First-principles data

DFT (PBEsol) gives Ni3SnIn2 (space group P-6m2) a crystal density of 8.659 g/cm3, an average distance from each atom to its closest neighbor of 2.603 Å, an a-axis lattice constant of 5.220 Å, a cell length c of 4.262 Å and an average distance from the Sn site to its 6 nearest neighbors of 2.605 Å.
r2SCAN+rVV10 gives ordered Bi2Te1.5Se1.5 (space group R-3m, No. 166) a crystal density of 6.90 g/cm3, an energy above the lowest-energy combination of other phases of 26 meV/atom and an E_coh per atom of 2.92 eV atom⁻¹.
r2SCAN meta-GGA gives LiGaF3 (space group P-1, No. 2) a crystal density of 3.54 g/cm3 and an E_coh per atom of 4.22 eV atom⁻¹.
r2SCAN meta-GGA predicts that CsPt3Tl (space group Cmcm, No. 63) has a crystal density of 10.70 g/cm3, an E_coh per atom of 4.08 eV atom⁻¹ and a Fermi-level density of states of 0.55 per eV per atom.
r2SCAN+rVV10 predicts that OsOF2 (space group Cmc2_1, No. 36) has a crystal density of 8.50 g/cm3, an energy above the lowest-energy combination of other phases of 89 meV/atom and an E_coh per atom of 4.83 eV atom⁻¹.
r2SCAN+rVV10 gives SnI (space group R-3m) a crystal density of 4.56 g/cm3, an energy above the lowest-energy combination of other phases of 148 meV/atom and an E_coh per atom of 2.70 eV atom⁻¹.
r2SCAN+D4 gives alpha-As2Te3 a crystal density of 5.98 g/cm3 and an energy above the lowest-energy combination of other phases of -3 meV/atom. Experimentally, it has a density of 6 g/cm³ (300 K).
r2SCAN+U gives Cr2O5 (space group Pmmn, No. 59) a crystal density of 3.30 g/cm3 and an energy above the lowest-energy combination of other phases of 71 meV/atom.